r2SCAN+rVV10 with HSE06 band edges gives Te on Se's site in Cu2Al2Te3Se (C2) (in the growth that favours it most) a defect formation energy E^f for a mid-gap Fermi level of 0.00 eV.
r2SCAN with HSE06 band edges gives an O vacancy in beta-Li₃PO₄ (site 2a at 0 0.82 0.83, in the growth that favours it most) (remark: further charges may be stable) a defect formation energy E^f for a mid-gap Fermi level of 1.02 eV.
r2SCAN with HSE06 band edges gives Cu in an interstitial position in Y₂(CN₂)₃ (No. 167) (in the growth that favours it most) (remark: further charges may be stable) a defect formation energy E^f for a mid-gap Fermi level of 1.62 eV.
r2SCAN+rVV10 with HSE06 band edges gives a S-on-Se antisite in Ge₃SeS₂ (No. 11) (in the growth that favours it most) a defect formation energy E^f for a mid-gap Fermi level of -0.02 eV.
r2SCAN with HSE06 band edges predicts that a Zr substitutional on Sc in YScO₃ (No. 185) (in the growth that favours it most) has a defect formation energy E^f for a mid-gap Fermi level of -1.32 eV.
r2SCAN with HSE06 band edges predicts that La on Ca's site in rock-salt CaO (Fm-3m) (in the growth that favours it most) (remark: further charges may be stable) has a defect formation energy E^f for a mid-gap Fermi level of -1.06 eV.
r2SCAN+rVV10 with HSE06 band edges predicts that interstitial H in IrTe6Br3 (R-3c) (in the growth that favours it most) (remark: further charges may be stable) has a defect formation energy E^f for a mid-gap Fermi level of 1.21 eV.
r2SCAN with HSE06 band edges predicts that Ga vacancy in MgGa4O7 (C2/c) (site 8f at 0.12 0.44 0.71, in the growth that favours it most) has a defect formation energy E^f for a mid-gap Fermi level of 4.85 eV.
r2SCAN with HSE06 band edges predicts that a P vacancy in gamma-MnP₄ (site 4a at 0.29 0.06 0.52, in the growth that favours it most) (remark: further charges may be stable) has a defect formation energy E^f for a mid-gap Fermi level of 2.64 eV.
r2SCAN with HSE06 band edges gives a Pt-on-Sn antisite in Ca₂PtSnO₆ (No. 14) (in the growth that favours it most) a defect formation energy E^f for a mid-gap Fermi level of 0.24 eV.
r2SCAN with HSE06 band edges gives a F substitutional on O in SrO₂ (No. 15) (in equilibrium with the phases into which the crystal would decompose) a defect formation energy E^f for a mid-gap Fermi level of 0.46 eV.
r2SCAN with HSE06 band edges predicts that S on P's site in InSiP3 (Pnma) (site 4c at 0.13 0.25 0.1, in the growth that favours it most) has a defect formation energy E^f for a mid-gap Fermi level of 0.71 eV.
r2SCAN with HSE06 band edges gives interstitial H in Ag10Si3S11 (P-1) (in the growth that favours it most) a defect formation energy E^f for a mid-gap Fermi level of 1.44 eV.
r2SCAN with HSE06 band edges predicts that H in an interstitial position in AgCuIn₂S₄ (No. 121) (in the growth that favours it most) has a defect formation energy E^f for a mid-gap Fermi level of 1.20 eV.
r2SCAN with HSE06 band edges gives a Zn vacancy in hexagonal ZnS (in the growth that favours it most) (remark: further charges may be stable) a defect formation energy E^f for a mid-gap Fermi level of 1.08 eV.
r2SCAN with HSE06 band edges predicts that B on Ge's site in zinc-blende GeSi (F-43m) (in the growth that favours it most) has a defect formation energy E^f for a mid-gap Fermi level of 0.59 eV.
r2SCAN with HSE06 band edges gives a S substitutional on O in CaC₂O₄ (No. 53) (site 4h at 0 0.47 0.18, in the growth that favours it most) a defect formation energy E^f for a mid-gap Fermi level of 0.82 eV.
r2SCAN+rVV10 with HSE06 band edges gives a Si vacancy in GeSiS₃ (No. 14) (in the growth that favours it most) (remark: further charges may be stable) a defect formation energy E^f for a mid-gap Fermi level of 1.64 eV.
r2SCAN+rVV10 with HSE06 band edges predicts that a Sb vacancy in SbPS₄ (No. 2) (site 2i at 0.09 0.5 0.32, in the growth that favours it most) has a defect formation energy E^f for a mid-gap Fermi level of 0.56 eV.
r2SCAN with HSE06 band edges gives O on F's site in SrYF5 (C2/c) (site 4e at 0 0.88 0.25, in the growth that favours it most) a defect formation energy E^f for a mid-gap Fermi level of 1.06 eV.
r2SCAN with HSE06 band edges predicts that an As interstitial in chalcopyrite CdSiAs₂ (in the growth that favours it most) has a defect formation energy E^f for a mid-gap Fermi level of 2.77 eV.
r2SCAN+rVV10 with HSE06 band edges gives a Ba vacancy in BaMg₂Bi₂ (No. 164) (in the growth that favours it most) a defect formation energy E^f for a mid-gap Fermi level of 0.69 eV.
r2SCAN with HSE06 band edges gives a K vacancy in K₂MgH₄ (No. 139) (in equilibrium with the phases into which the crystal would decompose) a defect formation energy E^f for a mid-gap Fermi level of 1.94 eV.
r2SCAN with HSE06 band edges predicts that N on O's site in beta-Ga2O3 (C2/m) (site 4i at 0.5 0 0.76, in the growth that favours it most) has a defect formation energy E^f for a mid-gap Fermi level of 1.99 eV.